| Compound | Symmetry | Functional | Remark | Result |
|---|---|---|---|---|
| CoFeTi | Imma, No. 74 | r2SCAN | - | cell volume V 155.3 Å³; number of formula units Z 4; volume per atom 12.94 Å³ |
| VRh2Pt | Ama2 | r2SCAN | - | cell volume V (16 atoms) 220.7 Å³ |
| Ga<sub>3</sub>In<sub>5</sub>O<sub>12</sub> | P1, No. 1 | PBE | - | cell volume V 231.7 Å³; number of formula units Z 1 |
| PdPt2TeS5 | Cm | HSE06+D3(BJ) | - | cell volume V 335.7 Å³; number of formula units Z 2 |
| Ca<sub>5</sub>GePd<sub>2</sub> | I4/mcm, No. 140 | r2SCAN | - | cell volume V (Z = 4) 847.7 Å³; volume per atom 26.49 Å³ |
| B<sub>2</sub>InMoO<sub>6</sub> | C2/c, No. 15 | r2SCAN | - | cell volume V (Z = 8) 820.8 Å³ |
| Gd2PBr2 | P-3m1 | r2SCAN+rVV10 | - | cell volume V 138.5 Å³; number of atoms in the cell 5; volume per atom 27.70 Å³ |
| CoNiSi4 | P4/mmm | PBE | - | cell volume V 77.87 Å³; number of formula units Z 1 |
| ITl | Fm-3m, No. 225 | rev-vdW-DF2 | - | cell volume V 341.8 Å³; number of formula units Z 4 |
| BrHSTl<sub>2</sub> | P2<sub>1</sub>/m, No. 11 | r2SCAN | - | cell volume V 271.7 Å³; number of atoms in the cell 10; volume per atom 27.17 Å³ |
| La<sub>2</sub>MgN<sub>2</sub> | I4/mmm, No. 139 | PBEsol | - | cell volume V (10 atoms) 188.9 Å³ |
| BGaNP | P-6m2, No. 187 | r2SCAN+D4 | - | cell volume V 66.05 Å³; number of atoms in the cell 4 |
| GdHfTaO6 | Pna21 | HSE06 | - | cell volume V (36 atoms) 457.2 Å³ |
| GeKP | P3m1, No. 156 | r2SCAN-L | - | cell volume V (Z = 1) 75.65 Å³; volume per atom 25.22 Å³ |
| AuCdNa<sub>14</sub> | P4/mmm, No. 123 | r2SCAN+rVV10 | - | cell volume V (16 atoms) 503.7 Å³ |
| BiSb | R3m, No. 160 | PBEsol+D3(BJ) | - | cell volume V (hexagonal axes) 182.4 Å³; number of formula units Z 3 |
| BaF<sub>3</sub>K | Pm-3m, No. 221 | r2SCAN | - | cell volume V (Z = 1) 100.4 Å³; volume per atom 20.09 Å³ |
| BrISr | Pbcm, No. 57 | r2SCAN+rVV10 | - | cell volume V (Z = 4) 426.8 Å³; volume per atom 35.57 Å³ |
| Ti6AuGa5 | Immm | r2SCAN | - | cell volume V 377.5 Å³; number of atoms in the cell 24 |
| Pb3SnSTe3 | R3m | PET-OMAD-S (machine-learned potential) | - | cell volume V (hexagonal axes, 24 atoms) 738.9 Å³; volume per atom 30.79 Å³ |
| L10 GaTi | P4/mmm, No. 123 | PBE | - | cell volume V (Z = 1) 31.48 Å³; volume per atom 15.74 Å³ |
| In<sub>3</sub>P<sub>4</sub>Tl | I-42m, No. 121 | r2SCAN+rVV10 | - | cell volume V 414.2 Å³; number of atoms in the cell 16 |
| InScTe<sub>2</sub> | Cm, No. 8 | LDA | - | cell volume V (8 atoms) 228.2 Å³; volume per atom 28.52 Å³ |
| 1T-VCl2 | P-3m1 | LDA | not the ground state | cell volume V 58.37 Å³; number of atoms in the cell 3 |
| GeMg<sub>2</sub>O<sub>4</sub> | Pbam, No. 55 | HSE06 | - | cell volume V 135.4 Å³; number of atoms in the cell 14; volume per atom 9.669 Å³ |
| C<sub>4</sub>Ge<sub>3</sub>Pb<sub>3</sub> | R3m, No. 160 | SevenNet-l3i5 (machine-learned potential) | doubtful: it relaxed to a cell whose proportions differ from the given one's by over 8% | cell volume V (hexagonal axes) 511.9 Å³; number of atoms in the cell 30; volume per atom 17.06 Å³ |
| Ti2AlAg | P4/mmm | HSE12 | - | cell volume V 65.60 Å³; number of atoms in the cell 4; volume per atom 16.40 Å³ |
| SrPd2Ga2 | I4/mmm | r2SCAN | - | cell volume V (10 atoms) 201.5 Å³ |
| AlIr<sub>2</sub>Zn | Pm-3m, No. 221 | GAM | - | cell volume V (Z = 4) 219.7 Å³ |
| C<sub>3</sub>H<sub>7</sub>N<sub>3</sub>O<sub>4</sub>S | P2<sub>1</sub>/c, No. 14 | r2SCAN+rVV10 | - | cell volume V 650.9 Å³; number of atoms in the cell 72; volume per atom 9.040 Å³ |
| Zn2ScSbO6 | R3 | r2SCAN | - | cell volume V (hexagonal axes) 332.7 Å³; number of formula units Z 3 |
| Li<sub>2</sub>O<sub>6</sub>SiTe | P-31c, No. 163 | r2SCAN+rVV10 | - | cell volume V 193.0 Å³; number of atoms in the cell 20 |